Computed values

BiB2O4F (P32), at 300 K; r²SCAN; cubic forces at classical thermal displacements percent of harmonic 11; four phonon percent of heat carrying phonons scattering 11; tunnelling percent of conductivity 13
rhombohedral Al$_2$CO (R-3m), evaluated at temperature T = 600 K; r²SCAN; cubic forces at classical thermal displacements percent of harmonic 17; four phonon percent of heat carrying phonons scattering 13; tunnelling percent of conductivity 11
CuNi3O4 (Cmmm), at 600 K; r2SCAN+U; cubic forces at classical thermal displacements percent of harmonic 25; four phonon percent of heat carrying phonons scattering 18; tunnelling percent of conductivity 8
trigonal MoSeS (P-3m1), evaluated at temperature T = 600 K; r2SCAN+rVV10; cubic forces at classical thermal displacements percent of harmonic 16; four phonon percent of heat carrying phonons scattering 4; tunnelling percent of conductivity 0.00
Co3O2F4 (P21/c), at 600 K; r2SCAN+U; cubic forces at classical thermal displacements percent of harmonic 27; four phonon percent of heat carrying phonons scattering 12; tunnelling percent of conductivity 21
tetragonal LaHO (P4/nmm), evaluated at temperature T = 600 K; r²SCAN; cubic forces at classical thermal displacements percent of harmonic 23; four phonon percent of heat carrying phonons scattering 6; tunnelling percent of conductivity 10
rhombohedral Y$_6$MoO$_{12}$ (R-3), evaluated at temperature T = 300 K; r²SCAN; cubic forces at classical thermal displacements percent of harmonic 15; four phonon percent of heat carrying phonons scattering 10; tunnelling percent of conductivity 15
SrGaAsO (P63mc), at 300 K; r²SCAN; cubic forces at classical thermal displacements percent of harmonic 19; four phonon percent of heat carrying phonons scattering 9; tunnelling percent of conductivity 1